HSE06 with spin-orbit coupling gives LiTlMg2Te3 [P3m1, no. 156] a HSE06+SOC band gap of 1.83 eV, a VB-edge spin splitting Δv from HSE06 of 7 meV, a HSE06 Rashba coefficient αR at the VBM of 0.17 eV Å, a proportion of spin along one axis at the top of the valence band (HSE06 functional) of 50 %, a HSE06 overall share of valence-band-edge spins along a single axis of 50 % and a spin splitting at the bottom of the conduction band with the HSE06 hybrid functional of 439 meV.

HSE06 with spin-orbit coupling gives ordered BiIn0.5Al0.5Se3 [R3m, no. 160] a HSE06+SOC band gap of 0.62 eV, a VB-edge spin splitting Δv from HSE06 of 149 meV, a HSE06 Rashba coefficient αR at the VBM of 1.19 eV Å, a spin splitting at the bottom of the conduction band with the HSE06 hybrid functional of 169 meV, a HSE06 conduction-band-edge Rashba constant of 1.85 eV Å and an offset of the smallest direct gap above the band gap from the HSE06 hybrid functional with spin-orbit interaction of 0.02 eV.